DFT results

## a-SiNO (atomic ratio Si:N:O = 36.4:18.2:45.5), C_O defect
HSE06 results
remark: this method failed its lab check in oxides; a learned potential made the glass; HSE06 spreads holes too much in silica
SD of the (+2/+1) level above E_V over sites: 0.68 eV
SD of the (+1/0) level above E_V over sites: 0.91 eV
SD of the (0/-1) level above E_V over sites: 0.87 eV
SD of the (-1/-2) level above E_V over sites: 0.58 eV
SD of the (+1/-1) level above E_V over sites: 0.76 eV